DFT results

Cu<sub>2</sub>KSe<sub>2</sub> (I4/mmm) / r²SCAN+rVV10, with independent particles / Im(ñ) of the film at 365 nm 0.29 / real part of the film's complex refractive index at 365 nm 2.66
zinc-blende magnesium monosulfide / r²SCAN with the gap of HSE06, with independent particles / Im(ñ) of the film at 365 nm 0.00 / real part of the film's complex refractive index at 365 nm 2.14
AlRhRuZr (P4/nmm) / r²SCAN, with independent particles / Im(ñ) of the film at 365 nm 2.34 / real part of the film's complex refractive index at 365 nm 4.16
CuHfZr<sub>2</sub> (Cmcm) / r²SCAN, with independent particles / Im(ñ) of the film at 365 nm 2.78 / real part of the film's complex refractive index at 365 nm 1.90